Calculated properties

BaTi₅O₁₁ (space group #14), Hᵢ defect, growth conditions giving the lowest defect formation energy | r²SCAN with HSE06 band edges (remark: further charges may be stable) | formation energy with Fermi level at valence band top (charge +1) -2.49 eV
Zr₃SiO₈ (space group #121), P_Si defect, growth conditions giving the lowest defect formation energy | r²SCAN with HSE06 band edges (remark: further charges may be stable) | formation energy with Fermi level at valence band top (charge +1) -3.68 eV | formation energy with Fermi level at valence band top (charge 0) 1.16 eV | formation energy with Fermi level at valence band top (charge -1) 7.11 eV
TaTe4I (space group P-1), Se on I's site, in equilibrium with the phases into which the crystal would decompose | r²SCAN+rVV10 with HSE06 band edges | formation energy with Fermi level at valence band top (charge +1) 1.27 eV | formation energy with Fermi level at valence band top (charge 0) 1.34 eV | formation energy with Fermi level at valence band top (charge -1) 1.55 eV
MgCd2ZnO4 (space group Imma), Zn vacancy, in the growth that favours it most | r²SCAN with HSE06 band edges | formation energy with Fermi level at valence band top (charge +2) 3.22 eV | formation energy with Fermi level at valence band top (charge -1) 4.17 eV | formation energy with Fermi level at valence band top (charge -2) 4.65 eV
CaZrSi₂O₇ (space group #5), V_O defect, Wyckoff position 2b at (0, 0.23, 0.5), most favourable chemical potential limit for the defect | r²SCAN with HSE06 band edges (remark: further charges may be stable) | formation energy with Fermi level at valence band top (charge +2) -6.63 eV | formation energy with Fermi level at valence band top (charge 0) 1.33 eV
ZnAlAsSe (space group #160), V_As defect, growth conditions giving the lowest defect formation energy | r²SCAN with HSE06 band edges (remark: further charges may be stable) | formation energy with Fermi level at valence band top (charge +3) 1.01 eV | formation energy with Fermi level at valence band top (charge +2) 1.66 eV | formation energy with Fermi level at valence band top (charge +1) 2.09 eV | formation energy with Fermi level at valence band top (charge 0) 3.32 eV | formation energy with Fermi level at valence band top (charge -1) 4.51 eV | formation energy with Fermi level at valence band top (charge -2) 6.99 eV
LiNbCl₆ (space group #148), Mg_Li defect, growth conditions giving the lowest defect formation energy | r²SCAN+rVV10 with HSE06 band edges (remark: further charges may be stable; The perfect crystal gains by a distortion that a defect or a carrier set off in another calculation, so it is probably unstable at 0 K, and these numbers are for the undistorted form) | formation energy with Fermi level at valence band top (charge +1) -2.27 eV | formation energy with Fermi level at valence band top (charge 0) 0.35 eV
Sr₃Ga₂O₆ (space group #139), V_Sr defect, crystallographic site 4e at (0, 0, 0.18), synthesis conditions most favoring the defect | r²SCAN with HSE06 band edges (remark: further charges may be stable) | formation energy with Fermi level at valence band top (charge -1) 4.43 eV | formation energy with Fermi level at valence band top (charge -2) 5.26 eV
α-AgSbS₂ (space group #15), Sn_Sb defect, growth conditions giving the lowest defect formation energy | r²SCAN with HSE06 band edges | formation energy with Fermi level at valence band top (charge +1) 1.26 eV | formation energy with Fermi level at valence band top (charge 0) 0.69 eV | formation energy with Fermi level at valence band top (charge -1) 1.41 eV
B-Ta₂O₅, Pᵢ defect, growth conditions giving the lowest defect formation energy | r²SCAN with HSE06 band edges (remark: further charges may be stable) | formation energy with Fermi level at valence band top (charge +5) -13.37 eV | formation energy with Fermi level at valence band top (charge +3) -7.41 eV | formation energy with Fermi level at valence band top (charge +1) 1.08 eV | formation energy with Fermi level at valence band top (charge 0) 5.00 eV | formation energy with Fermi level at valence band top (charge -1) 8.36 eV | formation energy with Fermi level at valence band top (charge -3) 17.46 eV
enstatite (MgSiO₃), Si_Mg defect, Wyckoff position 8c at (0.14, 0.12, 0.15), growth conditions giving the defect its lowest formation energy | r²SCAN with HSE06 band edges (remark: further charges may be stable) | formation energy with Fermi level at valence band top (charge +2) -5.62 eV | formation energy with Fermi level at valence band top (charge 0) 4.15 eV
ZnGa₂O₄ (space group #74), F_O defect, lattice site 8h, frac. coords 0 0.01 0.24, in the growth limit where the defect forms most readily | r²SCAN with HSE06 band edges | formation energy with Fermi level at valence band top (charge +1) -2.30 eV | formation energy with Fermi level at valence band top (charge 0) 1.04 eV